{"compound": "AlAg2Mg8", "space_group": "Imm2", "method": "r2SCAN", "states at the Fermi level [per eV per atom]": 0.31}
{"compound": "IrRh2Fe2Y2B4", "space_group": "Fmmm", "method": "r2SCAN", "nearest neighbours (Rh–B) [Å]": 2.10, "nearest neighbours (Fe–B) [Å]": 2.13, "nearest neighbours (Ir–B) [Å]": 2.14, "nearest neighbours (Y–Rh) [Å]": 3.02}